First-principles data

Compound, Symmetry, System, Functional, Remark, Result
AgLuS2, "I41md, No. 109", at 1.5 GPa, DD-r2SCANH, -, calculated electronic band gap 2.2 eV
NaBa4Bi3O12, Im-3m, -, r2SCAN meta-GGA, -, principal component of the electric field gradient at the sodium site 0.00 ×10²¹ V/m²; principal component of the electric field gradient at the barium site -1.55 ×10²¹ V/m²; electric field gradient asymmetry η at the barium nucleus 0.00; unsigned quadrupole coupling constant (QCC) of Ba 8.86 MHz; highest NQR transition frequency for Ba 4.43 MHz; principal component of the electric field gradient at the bismuth site -56.4 ×10²¹ V/m²
CrNi14Ga, P4/mmm, -, r2SCAN meta-GGA, -, 3d-projected local density of states at the Fermi level per eV per chromium atom 0.88; 3d-projected local density of states at the Fermi level per eV per nickel atom 0.92; 4s-projected local density of states at the Fermi level per eV per gallium atom 0.041; 4p-projected local density of states at the Fermi level per eV per gallium atom 0.20
CsGdSe2TeZn, "Cmcm, No. 63", -, r2SCAN+rVV10 shifted to the HSE06 gap, -, refractive index n (λ → ∞) 2.33; high-frequency dielectric constant ε∞ 5.45; n at 589 nm 2.49; zero-frequency electronic birefringence Δn(0) 0.138; Δn at 589 nm 0.197; Abbe no. 10
SiTa3Te6, "Pnma, No. 62", -, r2SCAN+rVV10, -, elastic stiffness constant C11 144 GPa; elastic stiffness constant C12 10.2 GPa; elastic stiffness constant C13 33.7 GPa; elastic stiffness constant C22 43.4 GPa; elastic stiffness constant C23 11.5 GPa; elastic stiffness constant C33 134 GPa
cubic CuCl(110)/cubic Mg2Ge(110) heterojunction, -, -, r2SCAN+rVV10 with HSE06 band edges, -, barrier height for holes going from CuCl to Mg2Ge -1.67 eV; barrier height for electrons going from Mg2Ge to CuCl 0.27 eV
ZrSiSe0.5S0.5, "P4/nmm, No. 129", configurationally random alloy, r2SCAN meta-GGA, -, E_f -1.3 eV/atom
CuO6V2, "P-1, No. 2", "+1% uniaxial strain along [001], other dimensions held", HSE06 hybrid DFT, without LO-TO splitting, ω_max(Γ) 1041 cm⁻¹